First-principles data

a-Ge₂₉Sb₇Te₆₄
functional: r2SCAN with HSE06's shift
remark: a learned potential made the glass
optical constant n at 1550 nm: 4.524

CaCuSb [P6₃/mmc], tellurium-for-antimony substitution, growth conditions most conducive to defect formation
functional: r2SCAN with HSE06 band edges
defect formation energy with E_F halfway between the VBM and CBM: 1.66 eV

Nb₂WMoSe₈ [Pmm2]
functional: r2SCAN+D3(BJ)
lattice parameter a: 3.379 Å
unit-cell edge length b: 12.91 Å
cell parameter along the c axis: 5.853 Å
mass per unit volume: 7.136 g/cc
average nearest-neighbor distance: 2.560 Å
minimum distance from Nb to its nearest neighbors: 2.578 Å

Ca₄Al₆O₁₂(SO₄) (calcium sulfoaluminate) [I4̄]
functional: r2SCAN
maximum TSM electromechanical coupling k²: 4.1 %
highest transverse thin-film piezoelectric coefficient e_31,f: 0.39 C m⁻²
maximum energy harvesting figure of merit: 2.1 GPa

Ge4SSeTe2 [R3m], -1.5% biaxial strain in the (0001) plane, other dimensions held
functional: revTPSS
remark: doubtful: the gap is so narrow that the bands may be crossed or inverted
calculated band-gap energy: 0.12 eV

MgZn₂Te₃ [Cmc2₁]
functional: r2SCAN
softest optical mode frequency at q = 0 (negative if unstable): 42.01 cm-1

AsO2 [P21/m]
functional: r2SCAN+rVV10
first-order pressure coefficient of the electronic gap: 15.4 meV/GPa
calculated volume deformation potential of the band gap a_V: -0.44 eV
calculated hydrostatic deformation potential of the lowest direct gap (dE/d ln V): -0.44 eV
B: 28.8 GPa

C3H4BrN3O3Pb [Pna21]
functional: HSE06
calculated band-gap energy: 4.30 eV

V₃AlH₃ [Pm3̄n]
functional: r2SCAN
L* (CIELAB colour): 83
redness (a*): -2
CIELAB b* (+ yellow, − blue): 2
CIELAB chroma C*: 2

Mn2CrAl [P4/mmm]
functional: r2SCAN
free-carrier plasma energy without interband screening: 4.35 eV
lowest principal unscreened plasma frequency: 3.66 eV
first (lowest) plasmon energy: 16.04 eV
solar absorptance of an opaque sample: 46 %
T_vis of a 10 nm film: 26 %
spectral width of the hyperbolic regime: 0.00 eV

Ti₃TaSn₂ [Cmmm]
functional: r2SCAN
Ti 3d PDOS at E_F (states/eV/Ti atom): 0.87
Ta 5d PDOS at E_F (states/eV/Ta atom): 0.46
Sn 5s PDOS at E_F (states/eV/Sn atom): 0.015
Sn 5p PDOS at E_F (states/eV/Sn atom): 0.14

TlSbO₂ [C2/c]
functional: r2SCAN with the gap of HSE06, with independent particles
film k at 248 nm: 1.33
248 nm refractive index (RI) of the film: 2.78